Computed values

Crystal; Space group; Case; Functional; Remark; Result
Sc8Sn; #139; -; r2SCAN meta-GGA; -; "unscreened plasma frequency 1.74 eV; square root of the mean-square Fermi velocity 1.51 ×10⁵ m/s; ρ_0λ product 27.1 ×10⁻¹⁶ Ω m²; smallest principal plasma frequency 1.72 eV; Drude plasma energy (maximum over directions) 1.78 eV; best-axis ρλ 23.3 ×10⁻¹⁶ Ω m²"
ordered AlP0.5As0.5; #166; -; DFT (PBEsol); -; enthalpy of formation -0.21 eV atom⁻¹
SrYCuTe2S; Cmcm; holes; HSE06+SOC; -; peak τ-scaled power factor σS²/τ at 300 K under the constraint abs(S) ≥ 100 μV K⁻¹ 7.6 ×10¹⁰ W/(m K² s)
R-3m PdCoO2(01-12)/Pm-3m RbHgF3(110) interface; -; -; r2SCAN+rVV10; this method failed a lab check: work of separation; work per unit area to separate the interface into two free surfaces 1.29 J/m2
Rh4Cu2B3; #38; -; r2SCAN meta-GGA; -; "shear modulus G 93.0 GPa; modulus of elasticity 247 GPa; Poisson ratio 0.33; crystallographic density D_x 9.61 g cm⁻³; B 235 GPa; universal anisotropy 0.24"
Ga3Se4; Pnnm; -; r2SCAN+rVV10; -; average volume per atom 26.8 A^3/atom
antiperovskite La3InN; #221; (111) surface, N termination above La3In; r2SCAN+rVV10; -; electron work function 3.35 eV
Sr2ZnPdO5; #36; Vac_O defect, site 4a at 0 0.36 0.68, in equilibrium with the phases into which the crystal would decompose; r2SCAN with HSE06 band edges; -; formation energy with the Fermi level at midgap 1.68 eV